Computed values

Within r2SCAN shifted to the HSE06 gap, RbGaH2AsO4F3 (space group C2/c) is found to have an absorption threshold for vertical transitions at α = 1 μm⁻¹ of 7.06 eV, a calculated absorption onset relative to the band gap of 0.45 eV, an absorption threshold for vertical transitions at α = 10 μm⁻¹ of 7.65 eV, an α_direct at λ = 589 nm of 0.00 per μm and an ideal solar conversion efficiency of a 0.5 micron thick PV cell without phonon-assisted absorption of 0.0 %.
Within r2SCAN+rVV10 shifted to the HSE06 gap, ordered LaI2.5Cl0.5 (space group Pm) is found to have an absorption threshold for vertical transitions at α = 1 μm⁻¹ of 3.50 eV, a calculated absorption onset relative to the band gap of 0.22 eV, an absorption threshold for vertical transitions at α = 10 μm⁻¹ of 3.72 eV, an α_direct at λ = 589 nm of 0.00 per μm and an ideal solar conversion efficiency of a 0.5 micron thick PV cell without phonon-assisted absorption of 1.3 %.